Q: What does PBEsol give for epsilon-titanium hydride (at 5 GPa)?
A: The resistivity times mean free path, ρλ (in the basal plane) is 15.81 10⁻¹⁶ Ω m² and the resistivity times mean free path, ρλ (along c) is 13.73 10⁻¹⁶ Ω m².

Q: What does PBEsol give for rock-salt TiN in Fm-3m (+3.6% uniaxial strain along [001], other dimensions held)?
A: The resistivity times mean free path, ρλ (in the basal plane) is 5.943 10⁻¹⁶ Ω m², the resistivity times mean free path, ρλ (along c) is 6.220 10⁻¹⁶ Ω m², the energy relative to the unstrained cell is 21.90 meV/atom and the uniaxial stress, positive in tension is 18.94 GPa.

Task: estimate the PBEsol result for Mg$_2$LaGe$_2$ in P-3m1, trigonal.
Answer: resistivity times mean free path, ρλ (in the basal plane) 15.43 10⁻¹⁶ Ω m², resistivity times mean free path, ρλ (along c) 15.78 10⁻¹⁶ Ω m², Poisson's ratio (Hill average) 0.296, longitudinal speed of sound in a polycrystal 4.546 km/s, transverse speed of sound in a polycrystal 2.448 km/s and elastic Debye temperature 280.2 K

Q: What does PBEsol give for Cu$_2$AgSb in P-6m2, hexagonal (on the lattice of InCu2Sb)?
A: The resistivity times mean free path, ρλ (in the basal plane) is 8.583 10⁻¹⁶ Ω m² and the resistivity times mean free path, ρλ (along c) is 7.713 10⁻¹⁶ Ω m².

Q: What does PBE give for rock-salt zirconium nitride in Fm-3m, cubic (-3% biaxial strain in the (001) plane, other dimensions held)?
A: The resistivity times mean free path, ρλ (in the basal plane) is 6.288 10⁻¹⁶ Ω m², the resistivity times mean free path, ρλ (along c) is 6.641 10⁻¹⁶ Ω m², the energy relative to the unstrained cell is 49.44 meV/atom and the mean in-plane stress, positive in tension is -23.42 GPa.

Task: estimate the PBEsol result for L12 MgAg3 in Pm-3m (-2.4% biaxial strain in the (001) plane, other dimensions held).
Answer: resistivity times mean free path, ρλ (in the basal plane) 8.441 10⁻¹⁶ Ω m², resistivity times mean free path, ρλ (along c) 8.066 10⁻¹⁶ Ω m² and mean in-plane stress, positive in tension -5.594 GPa

Task: estimate the r²SCAN result for Sn$_2$O in P-3m1, trigonal.
Answer: resistivity times mean free path, ρλ (in the basal plane) 7.448 10⁻¹⁶ Ω m² and resistivity times mean free path, ρλ (along c) 22.12 10⁻¹⁶ Ω m²

Q: What does PBEsol give for diyttrium carbide (Y$_2$C) in R-3m, rhombohedral?
A: The resistivity times mean free path, ρλ (in the basal plane) is 14.60 10⁻¹⁶ Ω m² and the resistivity times mean free path, ρλ (along c) is 35.22 10⁻¹⁶ Ω m².

Q: What does r²SCAN give for tetragonal yttrium dicarbide?
A: The resistivity times mean free path, ρλ (in the basal plane) is 12.44 10⁻¹⁶ Ω m² and the resistivity times mean free path, ρλ (along c) is 8.034 10⁻¹⁶ Ω m².

Task: estimate the r²SCAN result for β-Sn in I41/amd (+1.6% biaxial strain in the (001) plane).
Answer: resistivity times mean free path, ρλ (in the basal plane) 8.296 10⁻¹⁶ Ω m², resistivity times mean free path, ρλ (along c) 9.789 10⁻¹⁶ Ω m² and mean in-plane stress, positive in tension 1.081 GPa

Q: What does LDA give for beta′-AgMg (+3% biaxial strain in the (001) plane)?
A: The resistivity times mean free path, ρλ (in the basal plane) is 9.115 10⁻¹⁶ Ω m², the resistivity times mean free path, ρλ (along c) is 9.051 10⁻¹⁶ Ω m² and the energy relative to the unstrained cell is 8.647 meV/atom.

Q: What does PBEsol give for WMoB in P3m1 (on the lattice of WMoC)?
A: The resistivity times mean free path, ρλ (in the basal plane) is 12.01 10⁻¹⁶ Ω m² and the resistivity times mean free path, ρλ (along c) is 7.523 10⁻¹⁶ Ω m².

Task: estimate the r²SCAN result for AlCuTi in I4mm, tetragonal.
Answer: resistivity times mean free path, ρλ (in the basal plane) 14.32 10⁻¹⁶ Ω m² and resistivity times mean free path, ρλ (along c) 9.955 10⁻¹⁶ Ω m²

Task: estimate the r²SCAN result for gamma-titanium aluminide (at 10 GPa).
Answer: resistivity times mean free path, ρλ (in the basal plane) 7.955 10⁻¹⁶ Ω m² and resistivity times mean free path, ρλ (along c) 10.04 10⁻¹⁶ Ω m²

Task: estimate the r²SCAN result for MoP in P-6m2.
Answer: resistivity times mean free path, ρλ (in the basal plane) 12.96 10⁻¹⁶ Ω m² and resistivity times mean free path, ρλ (along c) 9.161 10⁻¹⁶ Ω m²

Q: What does r²SCAN give for AlB2-type MgB2 in P6/mmm?
A: The resistivity times mean free path, ρλ (in the basal plane) is 8.631 10⁻¹⁶ Ω m² and the resistivity times mean free path, ρλ (along c) is 11.09 10⁻¹⁶ Ω m².

Task: estimate the PBE result for α-magnesium (at 6 GPa).
Answer: resistivity times mean free path, ρλ (in the basal plane) 9.958 10⁻¹⁶ Ω m² and resistivity times mean free path, ρλ (along c) 9.046 10⁻¹⁶ Ω m²

Q: What does PBEsol give for TaHf$_2$C$_2$N in P-3m1, trigonal?
A: The resistivity times mean free path, ρλ (in the basal plane) is 10.07 10⁻¹⁶ Ω m², the resistivity times mean free path, ρλ (along c) is 16.47 10⁻¹⁶ Ω m², the Poisson's ratio (Hill average) is 0.216, the longitudinal speed of sound in a polycrystal is 6.350 km/s, the transverse speed of sound in a polycrystal is 3.824 km/s and the elastic Debye temperature is 557.5 K.

Task: estimate the r²SCAN result for HfTaC in P3m1 (on the lattice of HfMoC).
Answer: resistivity times mean free path, ρλ (in the basal plane) 8.416 10⁻¹⁶ Ω m² and resistivity times mean free path, ρλ (along c) 8.661 10⁻¹⁶ Ω m²

Q: What does r²SCAN give for AlCu in P3m1, trigonal?
A: The resistivity times mean free path, ρλ (in the basal plane) is 10.85 10⁻¹⁶ Ω m² and the resistivity times mean free path, ρλ (along c) is 10.78 10⁻¹⁶ Ω m².

Q: What does r²SCAN give for AlB2-type lutetium diboride in P6/mmm, hexagonal?
A: The resistivity times mean free path, ρλ (in the basal plane) is 10.38 10⁻¹⁶ Ω m² and the resistivity times mean free path, ρλ (along c) is 12.46 10⁻¹⁶ Ω m².

Q: What does r²SCAN give for epsilon-ZrH2 in I4/mmm?
A: The resistivity times mean free path, ρλ (in the basal plane) is 19.84 10⁻¹⁶ Ω m² and the resistivity times mean free path, ρλ (along c) is 18.55 10⁻¹⁶ Ω m².

Task: estimate the PBEsol result for Mo$_2$CAl in P-6m2, hexagonal (on the lattice of Mo2CSi).
Answer: resistivity times mean free path, ρλ (in the basal plane) 8.330 10⁻¹⁶ Ω m² and resistivity times mean free path, ρλ (along c) 23.20 10⁻¹⁶ Ω m²

Task: estimate the r²SCAN result for NbC in P-6m2.
Answer: resistivity times mean free path, ρλ (in the basal plane) 6.571 10⁻¹⁶ Ω m² and resistivity times mean free path, ρλ (along c) 8.920 10⁻¹⁶ Ω m²